Computed values

According to r2SCAN, for one domain at 0 K, SrZnOS (space group P63mc) has a magnitude of the longitudinal piezoelectric coefficient d_33 along c of 8.2 pC/N.

At the DFT-PBE level, trigonal ordered AlP₀.₅As₀.₅ (space group P3m1) (biaxially strained by +1.2% in the (0001) plane) shows a static dielectric constant ε_0 of 11.